Simulation summary

Ra4ZrTi2SnO12 (R-3m); hybrid DFT (HSE06); formation enthalpy -2.91 eV per atom
C2/c LiTa3O8(010) on P63mc ZnO(10-10); r²SCAN+rVV10; work of separation 1.84 J m-2; shortest nearest-neighbor distance across the interface 1.95 Å; interface dipole Δ 0.790 eV
HgSnS (#156); r²SCAN+rVV10 and r²SCAN; maximum effective transverse piezoelectric coefficient e31,f 0.66 C/m²; maximum energy harvesting figure of merit 3.6 GPa
BaCo2GeAs (#107); DFT (r2SCAN); incompressibility 64 GPa
ZrVCuAgGa4 (#25); DFT-PBEsol; volume per atom 15.6 Å3/atom
MoO2(NO3)2 (#14); r²SCAN+rVV10 shifted to the HSE06 gap; n(0) 1.89; electronic contribution to the dielectric constant 3.58; RI at 589 nm 1.95; Δn(λ → ∞) 0.112; 589 nm birefringence 0.115; Abbe number (νd) 22
P63/mmc MnAs(10-10) on I41/amd BaCu2O2(001); r²SCAN+rVV10 with HSE06 band edges (remark: this method failed a lab check: a barrier's change between two metals on one substrate); Schottky barrier Φn 1.44 eV; Schottky barrier Φp 1.15 eV
RuIn3 (#136); DFT (r2SCAN); energy above the convex hull 0.0 meV/atom; crystal binding energy relative to isolated atoms 3.62 eV per atom; calculated density 8.22 g/cc
amorphous Hf18.18Si18.18N18.18O45.45 (at.%), Hf-site Pb, mean over sites; hybrid DFT (HSE06) (remark: this method failed its lab check in oxides; a learned potential made the glass); acceptor ionization energy (0/−1) 1.72 eV; trap depth Ec − Et (0/−1) 2.67 eV; trap level Et − Ev (−1/−2) 1.32 eV; trap depth Ec − Et (−1/−2) 3.07 eV; trap level Et − Ev (0/−2) 1.52 eV; trap depth Ec − Et (0/−2) 2.87 eV
Sc3MgZn8 (P3m1); DFT (r2SCAN); incompressibility 88 GPa
Ac5O4(SeO3)2Cl3 (#12); DFT (r2SCAN); EFG Vzz (Se) -36.3 ×10²¹ V/m²; Se quadrupolar asymmetry parameter ηQ 0.10
ScMg3 (Pm-3m); DFT (r2SCAN); EFG Vzz (Sc) 0.00 ×10²¹ V/m²; EFG Vzz (Mg) 0.86 ×10²¹ V/m²; Mg quadrupolar asymmetry parameter ηQ 0.00; absolute value of eQV_zz/h at the magnesium nucleus 4.13 MHz; Mg NQR frequency ν_NQR (highest line) 1.24 MHz
Zr3IrPd (#63); DFT (r2SCAN); EFG Vzz (Pd) -5.53 ×10²¹ V/m²; Pd quadrupolar asymmetry parameter ηQ 0.06; absolute value of eQV_zz/h at the palladium nucleus 88.3 MHz; Pd NQR frequency ν_NQR (highest line) 26.5 MHz
sperrylite (PtAs2), p-type carriers; r²SCAN + SOC (remark: The undoped crystal's own electrons and holes change the coefficient by 10 μV/K or more up to 10¹⁹ per cm³ at 600 K and up to 10¹⁹ at 900 K, and the second set's often at heavier doping and lower temperature too. Those values hang on the gap, and on giving electrons and holes the same relaxation time. r2SCAN usually makes a gap too narrow. HSE06 gives these bands a gap of 0.64 eV); thermoelectric power (TEP) at room temperature with doping of 1e+18 per cubic centimetre 525 μV K⁻¹; thermoelectric power (TEP) at room temperature with doping of 1e+19 per cubic centimetre 329 μV K⁻¹; thermoelectric power (TEP) at room temperature with doping of 1e+20 per cubic centimetre 149 μV K⁻¹; thermoelectric power (TEP) at room temperature with doping of 1e+21 per cubic centimetre 47 μV K⁻¹
Mg6Te5Se (#12); LAK; volume per atom 26.0 Å3/atom
Rb2Pt(IO3)6 (#148); DFT (r2SCAN); root-mean-square displacement of Rb along one axis at 298 K 0.129 Å; root-mean-square displacement of Pt along one axis at 298 K 0.083 Å; root-mean-square displacement of I along one axis at 298 K 0.095 Å; root-mean-square displacement of O along one axis at 298 K 0.128 Å
Zr4AlSn (#97); DFT (r2SCAN); DOS at the Fermi level (SOC included) 0.78 per eV per atom
Gd2Co3Ge5 (C2/c); DFT (r2SCAN); total magnetic moment per atom 0.00 Bohr magnetons per atom
LaCuTe2 (P2/m); hybrid DFT (HSE06); calculated E_gap 0.97 eV
LuAu3As2 (#12), at 5 GPa; DFT-PBEsol; DOS within ~0.4 eV of EF 0.229 states/eV per atom
Ba2Ta2O7 (#227); the RPA on the volume (on r²SCAN's orbitals); V0 (RPA) 14.63 Å3/atom
GaN(000-1)/Pt7Cu interface; DFT (r2SCAN); interface energy -0.05 J m-2
Sc5Pt4Sn(110) slab (#123), 9.2 Å film; r²SCAN+rVV10+SOC; vacuum work function 3.80 eV
Pb2ReF8 (#2); r²SCAN+rVV10 shifted to the HSE06 gap; refractive index at 589 nm in a direction 13° from the b axis 1.78; refractive index at 589 nm in a direction 46° from the a axis 1.80; refractive index at 589 nm at 27° to the c axis 1.81